* Mn2 O6 Sn1 Zn1 (R3, No. 146): r²SCAN unit cell volume (hexagonal axes) 322.9 Å³, number of formula units Z 3